Task: estimate the DFT (r2SCAN) result for LaBi₂O₄At [P4/mmm, No. 123].
Answer: Vzz(La) -9.74 ×10²¹ V/m², lanthanum electric field gradient (EFG) asymmetry parameter 0.00, absolute value of eQV_zz/h at the lanthanum nucleus 48.5 MHz, max. NQR freq. (La) 10.4 MHz, Vzz(Bi) -16.0 ×10²¹ V/m² and bismuth electric field gradient (EFG) asymmetry parameter 0.00

Task: estimate the DFT (r2SCAN) result for ZnCN₂ [I4̄2d, No. 122].
Answer: Vzz(N) 1.75 ×10²¹ V/m², nitrogen electric field gradient (EFG) asymmetry parameter 0.67, absolute value of eQV_zz/h at the nitrogen nucleus 0.863 MHz and max. NQR freq. (N) 0.792 MHz